First-principles data

- TiGeSe6 (space group C2/m): r2SCAN+rVV10 distance to the next valence band 0.04 eV
- SbGa3P4 (space group P3m1): GFN1-xTB (tight binding) volume 23.6 Å³ per atom
- β-PtO2 (space group Pnnm), (010) surface, ending in O over Pt, from the bulk band edges: HSE06 surface ionization energy 8.27 eV
- BaSn2F11 (space group Cmmm): r2SCAN shifted to the HSE06 gap onset of direct absorption at 1 per μm 4.95 eV, calculated onset above band gap 0.54 eV, onset of direct absorption at 10 per μm 6.18 eV, direct absorption at 589 nm 0.00 per μm, efficiency of an ideal solar cell 0.5 μm thick by direct absorption 0.0 %
- Cd2SnSiAs4 (space group I-4), Sb on Sn's site, in the growth that favours it most: r2SCAN+rVV10 with HSE06 band edges formation energy with Fermi level at valence band top (charge +1) 0.03 eV, formation energy with Fermi level at valence band top (charge 0) 0.94 eV, formation energy with Fermi level at valence band top (charge -1) 2.30 eV
- CaTi11O20 (space group P-1): r2SCAN+U net moment 0.00 μB per atom
- Cr2VW2N5 (space group R3m): PBEsol+DMFT calculated band gap 0.00 eV
- Sr2SiO3Cl2 (space group I4/m): r2SCAN electron Frohlich coupling 3.18, electron polaron binding 128 meV, electron polaron mass 0.93 m_e, mean longitudinal polar phonon 39 meV
- Cu2InGaS4 (space group I-4): PBEsol lowest optical phonon at the zone centre (negative if imaginary) 75.96 cm⁻¹
- FeAg2F5 (space group Immm): r2SCAN+U mean Bader charge (Ag) 0.80 e, mean Bader charge (Fe) 2.13 e, mean Bader charge (F) -0.75 e
- Mn7CrCo (space group Fmm2): MACE-MPA-0 (machine-learned potential) (remark: doubtful: the cell and its end members may not have kept one structure) energy of mixing from Mn8Co and Cr8Co in the I4/mmm structure 29.46 meV/atom
- Pd5YTe (space group P4/mmm): r2SCAN shear modulus 35.1 GPa, Young's modulus 96.5 GPa, Poisson ratio 0.37, density 9.69 g/cm³, hydrostatic bulk modulus 128 GPa, universal anisotropy index 1.2
- PtAlMn2 (space group P4/mmm): HISS (remark: not the ground state) volume 15.2 Å³ per atom
- AlSb (space group F-43m): r2SCAN+rVV10 and r2SCAN electron Frohlich coupling 0.120, electron polaron binding 5.0 meV, electron polaron mass 0.33 m_e, hole Frohlich coupling 0.131, hole polaron binding 5.5 meV, hole polaron mass 0.41 m_e
- SnRu5Y2B2 (space group P4/mbm): r2SCAN resistivity times mean free path along worst axis 20.4 ×10⁻¹⁶ Ω m²
- Nb2LaCs3O8 (space group P-3m1): r2SCAN electrons per atom (filled shells, Nb 4d) 2.8, band centre from the valence band top (filled shells, Nb 4d) -2.31 eV, electrons per atom (filled shells, O 2p) 4.9, band centre from the valence band top (filled shells, O 2p) -1.19 eV
- Sc9Mg5Ni4 (space group P4/mmm): r2SCAN width of hyperbolic range 0.00 eV, mean interband ε2 from 800 to 2500 nm 41
- Ca4Pt (space group Pm-3m): r2SCAN electrons per atom (filled shells, Pt 5d) 9.6, band centre from the Fermi level (filled shells, Pt 5d) -3.20 eV
- YAsTe (space group Pnma): HSE06 with spin–orbit coupling undoped conductivity over relaxation time (300 K) 48 ×10¹⁸ per Ω m s, undoped conductivity over relaxation time (600 K) 54 ×10¹⁸ per Ω m s, undoped conductivity over relaxation time (900 K) 63 ×10¹⁸ per Ω m s
- marcasite-type RhN2, +0.8% [010] uniaxial strain: r2SCAN density of states within about 0.2 eV of the Fermi level 0.524 states/eV per atom, energy relative to the unstrained cell 0.977 meV/atom, uniaxial stress, positive in tension 4.734 GPa
- AlPdY2 (space group P4/mmm): r2SCAN field gradient Vzz (Y) 0.54 ×10²¹ V/m², field gradient's asymmetry (Y) 0.00, field gradient Vzz (Pd) -2.36 ×10²¹ V/m², field gradient's asymmetry (Pd) 0.00, quadrupole coupling size (Pd) 37.7 MHz, highest NQR line (Pd) 11.3 MHz
- GdLa7O12 (space group I212121): r2SCAN highest mode slope 5.9 cm-1/GPa, highest mode Gruneisen parameter 1.38, least Gruneisen parameter of modes from 50 cm-1 -1.4, bulk modulus 121 GPa
- Ti3Al2Si2O13 (space group P31m), (2-1-11) slab: r2SCAN (remark: may be polar) surface energy 1.40 J/m²
- MgBa3Sb2O9 (space group P63/mmc), conduction electrons: HSE06 with spin–orbit coupling Seebeck coefficient at 600 K (doping 1e+18 per cm³) -465 μV/K, Seebeck coefficient at 600 K (doping 1e+19 per cm³) -271 μV/K, Seebeck coefficient at 600 K (doping 1e+20 per cm³) -106 μV/K